r2SCAN meta-GGA run on Ta2O3(TeO3)2 [P2_1/c] finished: r2SCAN band gap without spin-orbit coupling = 3.77 eV